Within HSE06, Rb3CeY2O6 (C2/m) is found to have a largest magnitude of the magnetisation integrated over one Ce-centred atomic sphere of 0.93 μ_B.
Within r2SCAN, MgPd7Te2 (I4/mmm) is found to have a main component V_zz of the EFG tensor at Mg of 0.05 ×10²¹ V/m², a (V_xx − V_yy)/V_zz at the Mg site of 0.00, a Mg quadrupolar coupling magnitude of 0.252 MHz, a highest zero-field quadrupole resonance frequency of the Mg nuclei of 0.076 MHz, a main component V_zz of the EFG tensor at Te of -4.90 ×10²¹ V/m² and a (V_xx − V_yy)/V_zz at the Te site of 0.00.
Within r2SCAN+rVV10, Ba5Bi3F (I4/mcm) is found to have an rms displacement of Ba along c at 298 K of 0.145 angstrom, an rms vibrational amplitude of barium in a direction perpendicular to c at 298 K of 0.137 angstrom, an rms displacement of Bi along c at 298 K of 0.126 angstrom, an rms vibrational amplitude of bismuth in a direction perpendicular to c at 298 K of 0.117 angstrom, an rms displacement of F along c at 298 K of 0.114 angstrom and an rms vibrational amplitude of fluorine in a direction perpendicular to c at 298 K of 0.133 angstrom.
CaCu2In (001) (Pmma) (14.3 Å film) was studied in HISS, where its WF equals 3.6 eV.